Calculated properties

Crystal	Symmetry	observed	Theory	Result
Eu4OCl6	P6_3mc	-	HSE06	calculated Eg (direct) 3.30 eV
defect chalcopyrite zinc gallium selenide	-	band gap 2.2 eV (defect chalcopyrite, 298 K, approximate)	GW (G₀W₀@r²SCAN)	calculated Eg (direct) 2.90 eV; quasiparticle renormalization factor Z at the VBM 0.77; quasi-particle pole strength at the conduction band bottom 0.80; bandgap calculated with spin–orbit coupling (SOC) 2.77 eV; calculated spin-orbit-corrected direct band-gap energy 2.77 eV
CsAl(SO4)2	P-3m1	-	r2SCAN	calculated Eg (direct) 6.40 eV
gallium chromium sulfide GaCrS3	C2/c	-	HSE06	calculated Eg (direct) 2.01 eV
GdPoI	Pmmn	-	HSE06	calculated Eg (direct) 1.73 eV
CsCaGaS3	Cmcm	-	HSE06	calculated Eg (direct) 3.06 eV; bandgap calculated with spin–orbit coupling (SOC) 3.05 eV
ordered Ba2.5Ca0.5GaN3	P1	-	r2SCAN	calculated Eg (direct) 0.67 eV
Rb2NbSe2S	C2/m	-	HSE06	calculated Eg (direct) 2.07 eV; bandgap calculated with spin–orbit coupling (SOC) 1.81 eV
C16H14IN5	P2_1	-	HSE06	calculated Eg (direct) 4.70 eV; bandgap calculated with spin–orbit coupling (SOC) 4.62 eV; calculated spin-orbit-corrected direct band-gap energy 4.69 eV
SrGe3Se4	R3m	-	B3LYP	calculated Eg (direct) 1.97 eV; bandgap calculated with spin–orbit coupling (SOC) 1.85 eV; crystal density 4.41 g/cm3; decomposition energy ΔEd (compound minus competing phases) 53 meV atom⁻¹
K3ZnF6	P-1	-	HSE06	calculated Eg (direct) 1.35 eV
thallium iron selenide TlFeSe2	C2/m	band gap 0.68 eV (electrical conductivity vs temperature)	HSE06	calculated Eg (direct) 1.92 eV; bandgap calculated with spin–orbit coupling (SOC) 1.65 eV